First-principles data

TlSn2Br5 in I4/mcm by r2SCAN+rVV10 => electron density of states mass 1.2 m_e, effective density of conduction states at 300 K 3.4e+19 per cm³, distance to the next conduction band 0.45 eV, hole mass 1.6 m_e, hole density of states mass 5.4 m_e, effective density of valence states at 300 K 3.2e+20 per cm³
CaLaPt2In4 in Amm2 by DFT (r2SCAN) => elastic constant (C44) 24.1 GPa, elastic constant (C55) 37.4 GPa, elastic constant (C66) 64.4 GPa